Calculated properties

DFT-r2SCAN run on ScSi (scandium silicide) in Pnma, elements: metals finished: ΔE for the lowest-energy site swap of two unlike atoms = 4.71 eV